Simulation summary

1. tetragonal tantalum orthoborate [I41/amd, tetragonal], temperature: 1200: PET-MAD corrected by r2SCAN, by classical dynamics mean linear thermal expansion coefficient from 300 to 1200 K by molecular dynamics with a DFT-corrected potential 6.3 ppm/°C
2. rhombohedral Ba3Er4O9 [R32, rhombohedral]: PET-OMat corrected by r2SCAN, by classical dynamics mean linear thermal expansion coefficient from 300 to 1200 K by molecular dynamics with a DFT-corrected potential 11.1 ppm/°C